{"compound": "TaNb3Co4P4", "space_group": "Pm, no. 6", "method": "DFT (r2SCAN)", "unit cell volume [Å³]": 150.6, "number of formula units Z": 1}
{"compound": "fcc gold", "method": "DFT-PBE", "unit cell volume [Å³]": 71.88, "number of atoms in the cell": 4, "volume per atom [Å³]": 17.97}